Computed values

LiSb3O4Br2 [Amm2]; r2SCAN meta-GGA; avg. Bader vol. (Li) 3.9 Å3; avg. Bader vol. (Sb) 17.6 Å3; avg. Bader vol. (O) 13.5 Å3; avg. Bader vol. (Br) 32.7 Å3